Simulation summary

| crystal | symmetry | functional | result |
|---|---|---|---|
| MoReS₂Se₂ | P6̄m2, hexagonal | PBE+D3(BJ) | net magnetic moment 0.46 μB per formula unit |
| Co3SnGe2 | Pnma | r2SCAN meta-GGA | net moment 0.00 μB/formula unit |